Calculated properties

Cu2AlBSe4 [I-4] by r2SCAN meta-GGA -> Frohlich coupling (hole) 0.35, Frohlich coupling (electron) 0.16